Calculations on HfPd₂Se₆ in C2/m with r2SCAN+rVV10 yield a unit cell volume (18 atoms) of 417.3 Å³.